DFT results

We ran the study of doping limits (r2SCAN, against HSE06's band edges) on Ba₂AgO₅P [Pbcm] and found that its p-type doping limit above the valence-band top is 0.76 eV and its n-type doping limit below the conduction-band bottom is 2.14 eV.